First-principles data

r²SCAN gives Ga3IrScSn2Y2 (#38) a cell volume V (Z = 2) of 378.5 Å³.

r²SCAN predicts that delta′-SrSiO3 (P21/c) has a cell volume V (Z = 8) of 546.0 Å³.

HSE06 gives CHf3N2 (#71) a cell volume V (12 atoms) of 142.5 Å³.

r²SCAN predicts that Ba3Ge2Zn4 (#12) has a cell volume V of 501.4 Å³, a number of atoms in the cell of 18 and a volume per atom of 27.86 Å³.